Computed values

PdPtCu2 (P4/mmm) by r2SCAN -> permittivity at 633 nm (ε1) -9.2, permittivity at 633 nm (ε2) 17
La3Ga3Al8 (Immm) by r2SCAN -> elastic constant (C11) 122 GPa, elastic constant (C12) 47.4 GPa, elastic constant (C13) 43.1 GPa, elastic constant (C22) 111 GPa, elastic constant (C23) 47.0 GPa, elastic constant (C33) 117 GPa
UPdAs2 (P4/nmm) by r2SCAN -> computed band gap with spin-orbit coupling 0.00 eV
KInS2 (R-3m) by r2SCAN -> formation energy -1.13 eV per atom
rutile-like Mn(dca)2 by r2SCAN -> nearest neighbours (C–N) 1.16 Å, nearest neighbours (Mn–N) 2.16 Å
AcCd3P3 (P63/mmc) by r2SCAN+rVV10 shifted to the HSE06 gap -> refractive index at long wavelengths 3.22, electronic permittivity 10.4, refractive index at 589 nm 3.80, birefringence at long wavelengths 0.133, birefringence at 589 nm 0.080, onset of direct absorption at 1 per μm 1.71 eV
FeSeS (Pmn21) by r2SCAN -> rms displacement at 298 K (Fe, a) 0.055 Å, rms displacement at 298 K (Fe, b) 0.052 Å, rms displacement at 298 K (Fe, c) 0.053 Å, rms displacement at 298 K (Se, a) 0.057 Å, rms displacement at 298 K (Se, b) 0.055 Å, rms displacement at 298 K (Se, c) 0.057 Å
RbCaNpCl6 (P-31c) by r2SCAN+rVV10 -> energy above hull 65 meV/atom, cohesive energy 4.29 eV/atom, density 3.19 g/cm³, formation energy with spin-orbit coupling -2.503 eV/atom
ZrNb3O6 (R-3), at 600 K by r2SCAN -> lattice thermal conductivity (a) 5.3 W/(m K), lattice thermal conductivity (b) 5.3 W/(m K), lattice thermal conductivity (c) 6.2 W/(m K)
ordered Sr0.2Ca0.8Au (P4/mmm) by r2SCAN -> states at the Fermi level 0.66 per eV per atom
BaBr2·2H2O (C2/c) by r2SCAN -> electrons per atom (filled shells, Br 4p) 5.7, band centre from the valence band top (filled shells, Br 4p) -0.76 eV
NaTlS2 (R-3m) by PBEsol -> volume 21.9 Å³ per atom
Ba3Fe10SnO20 (C2/m) by r2SCAN+U -> electron effective mass 36.00 electron masses
IrPTe (Pmn21), (010) surface, 9.8 Å film by HSE06 (remark: doubtful) -> work function 4.87 eV
SrPd7Bi2P2 (C2/m) by r2SCAN -> quadrupole coupling size (Bi) 131 MHz, highest NQR line (Bi) 21.8 MHz, field gradient Vzz (P) -2.69 ×10²¹ V/m², field gradient's asymmetry (P) 0.36
Mo2CSi (P63/mmc) by revTPSS -> density of states within about 0.2 eV of the Fermi level 0.597 states/eV per atom
Li4OI2 (I4/mmm) by r2SCAN-L -> hole mass (harmonic mean over directions) 1.696 m_e
CaSb2O(PO4)2 (Pnma) by r2SCAN -> energy above hull 105 meV/atom, cohesive energy 5.02 eV/atom, density 4.27 g/cm³, formation energy with spin-orbit coupling -2.186 eV/atom
SrAu3Ge (P4/nmm), (201) surface, Ge termination above Au by r2SCAN -> work function 3.77 eV
Sr2CuO2Br (R-3m), Ce at the Sr position (Ce(Sr)) by r2SCAN with HSE06 band edges -> zero phonon line (electron capture at charge +2) 3.12 eV, relaxation energy (electron capture at charge +2) 0.66 eV, mean phonon energy (electron capture at charge +2) 55 meV, emission peak if radiative (electron capture at charge +2) 2.46 eV
RuOs2O6 (Pbcn), (310) surface by r2SCAN -> work function 5.76 eV
Nb2V3Rh (P63/mmc) by r2SCAN -> states at the Fermi level 0.93 per eV per atom
LaInPb6 (Fm-3m) by r2SCAN -> formation energy -0.24 eV per atom
HfNbRh6 (P4/mmm), neutral Nb on the Rh site (Nb(Rh)) (site 2 of 2), 32-atom cell, chemical potentials of the pure elements by BEEF-vdW (remark: doubtful: it includes the strain energy of another functional's geometry) -> formation energy 1.06 eV
Mg2Co2P (P4/mbm) by r2SCAN -> mean spins with what they induce (Co) 1.05 μB
FeInCrF6 (C2) by r2SCAN+U -> nearest neighbours (Cr–F) 1.91 Å, nearest neighbours (Fe–F) 2.07 Å, nearest neighbours (In–F) 2.72 Å
MgTi2Ni2 (P4/mbm) by r2SCAN -> interband ε2 (0.5 eV) 82, interband ε2 (0.75 eV) 46, interband ε2 (1 eV) 35, interband ε2 (1.25 eV) 29, interband ε2 (1.5 eV) 25, interband ε2 (2 eV) 25
NiAl3 (Pnma), Ga substituting for Ni, 1 in 8 by HSE03+SOC -> density of states within about 0.4 eV of the Fermi level 0.226 states/eV per atom
Mg2Cu3Ge (R-3m) by r2SCAN -> reflectance (450 nm) 65 %, reflectance (550 nm) 70 %, reflectance (633 nm) 75 %, reflectance (650 nm) 75 %
CaCrCuAs2 (I-4m2) by r2SCAN -> resistivity times mean free path along worst axis 30.4 ×10⁻¹⁶ Ω m², spin polarisation of current 100 %
ZrNi9Sn2 (P4/mmm) by r2SCAN -> shear modulus 88.0 GPa, Young's modulus 228 GPa, Poisson ratio 0.30, density 9.39 g/cm³, hydrostatic bulk modulus 187 GPa, universal anisotropy index 0.39
Nb4NiSi (P4/mcc), (001) surface, NiSi termination above 4 Nb by r2SCAN -> work function 4.46 eV